Calculated properties

| crystal | space group | case | method | remark | result |
|---|---|---|---|---|---|
| GePb<sub>3</sub>Se<sub>4</sub> | I4/mmm | - | PBEsol | without LO-TO splitting | ω<sub>max</sub>(Γ) 145 1/cm |
| sodium bismuth titanate | C2/m | - | HSE06 | - | volume 15.3 Å^3/atom |
| Er<sub>2</sub>O<sub>2</sub>Te | C2/c | temperature: 300 | Boltzmann equation in r2SCAN | - | avg. lattice thermal conductivity (LTC) at 300 K with the r2SCAN meta-GGA 6.01 W m⁻¹ K⁻¹; lattice contribution to the thermal conductivity along the least conducting axis at 300 K, calculated by solving the BTE with the r²SCAN functional 2.59 W m⁻¹ K⁻¹; κ<sub>L</sub> anisotropy (max/min) at 300 K from the r²SCAN phonon BTE 3.18; r2SCAN Boltzmann-equation mean phonon linewidth relative to frequency at 300 K 1.31 %; Wigner coherence term as a fraction of the total lattice thermal conductivity at 300 K (r2SCAN, Boltzmann transport) 3.76 % |
| CaIn2SnTe4 | P2/m | - | r2SCAN+rVV10 | - | 1D u<sub>rms</sub>(Ca) at 0 K 0.056 Å; 1D u<sub>rms</sub>(In) at 0 K 0.048 Å; 1D u<sub>rms</sub>(Sn) at 0 K 0.047 Å; 1D u<sub>rms</sub>(Te) at 0 K 0.043 Å |
| Z-phase TaCrN | P4/nmm | +0.75% biaxial strain in the (001) plane | MACE-MPA-0 (machine-learned potential) | - | lowest q = 0 optical phonon frequency ν<sub>opt</sub> (minus sign if imaginary) 71.29 1/cm |
| F<sub>8</sub>Ge<sub>2</sub>Si | C2/m | - | r2SCAN + SOC | - | magnitude of the valence-band spin splitting 0.00 meV; valence-band spin-splitting coefficient α 0.00 eV Å; spin-splitting energy ΔE (CB) 0.00 meV; SOC-induced spin-splitting parameter α (conduction band) 0.00 eV Å |
| Ti<sub>4</sub>Zr<sub>3</sub> | P6<sub>3</sub>/m | - | r2SCAN | - | perceptual lightness L* 82; CIELAB red-green coordinate a* 0.00; b* (CIELAB color) 1; chroma in the CIE L*a*b* colour space 1 |
| Al<sub>2</sub>Ga<sub>3</sub>N<sub>4</sub>P | R3m | at 6 GPa | r2SCAN | - | volume change -3.450 % |
| CuPt-ordered Ga<sub>0.5</sub>Al<sub>0.5</sub>As | - | gap: HSE06, wavelength: 193, thickness: 500 | r2SCAN with independent particles and HSE06's gap, where absorption reaches 1 per μm | - | absorption onset (α = 1 μm⁻¹) 1.78 eV |
| CsK<sub>2</sub>Nb<sub>2</sub>O<sub>8</sub>Y | P-3m1 | - | r2SCAN | - | static dielectric constant κ 10.1 |
| cubic yttrium oxide | - | (N<sub>O</sub>–V<sub>O</sub>) defect complex | HSE06 | - | trap level E<sub>t</sub> − E<sub>v</sub> (4+/2+) 1.44 eV; trap depth E<sub>c</sub> − E<sub>t</sub> (4+/2+) 4.22 eV; trap level E<sub>t</sub> − E<sub>v</sub> (2+/+) 1.68 eV; trap depth E<sub>c</sub> − E<sub>t</sub> (2+/+) 3.98 eV; trap level E<sub>t</sub> − E<sub>v</sub> (+/0) 3.53 eV; trap depth E<sub>c</sub> − E<sub>t</sub> (+/0) 2.13 eV |
| Ni<sub>3</sub>O<sub>16</sub>P<sub>4</sub>Sn | Pm | - | r2SCAN | - | calculated minimum direct band gap 0.42 eV; calculated band gap in the presence of spin-orbit coupling 0.39 eV |